When a (301) slab of As$_{2}$Se$_{3}$ in Pnma is calculated with r2SCAN+D4, the specific surface energy is 0.21 J m⁻². When CrPd4PtP in P4/mmm is calculated with r2SCAN+SOC, the local orbital moment on Cr for spin quantisation along the c axis is 0.056 Bohr magnetons, the local orbital moment on Pt for spin quantisation along the c axis is -0.079 Bohr magnetons, the local orbital moment on P for spin quantisation along the c axis is 0.000 Bohr magnetons, the orbital moment μ$_{L}$ of Pt for spins parallel to the a axis is -0.047 Bohr magnetons and the orbital moment μ$_{L}$ of P for spins parallel to the a axis is 0.002 Bohr magnetons. When SbO(AsO4) in P212121 is calculated with HSE06 hybrid DFT, the highest principal lattice thermal conductivity at 300 K from the Peierls–Boltzmann equation with the HSE06 hybrid functional is 7.14 W/(m·K). We ran HSE06 hybrid DFT on an O-site vacancy adjacent to a N dopant on an O site in rutile SnO$_{2}$ in P4$_{2}$/mnm (remark: at or just beyond a band edge in HSE06) and found that its (+/-) CTL above the VBM is 3.03 eV and its (+/-) CTL below the CBM is -0.19 eV.